CaAgSCl (space group No. 166); rVV10; unit-cell volume (hexagonal axes): 562.3 Å³; number of atoms in the cell: 24